When p-type carriers in monoclinic As2Se3 (space group P21/c) is calculated with r²SCAN + spin-orbit coupling, the thermoelectric power (TEP) at 300 K with doping of 1e+18 per cubic centimetre is 562 uV/K, the thermoelectric power (TEP) at 300 K with doping of 1e+19 per cubic centimetre is 364 uV/K, the thermoelectric power (TEP) at 300 K with doping of 1e+20 per cubic centimetre is 174 uV/K and the thermoelectric power (TEP) at 300 K with doping of 1e+21 per cubic centimetre is 41 uV/K.

We ran DFT-r2SCAN on Fe3PtAs8 (space group P2/m) and found that its magnetization M is 0.01 μB/atom.